Ba3Sc4O9 (R-3m) by r2SCAN -> energy to sulfide it with H2S -1.16 eV per H₂S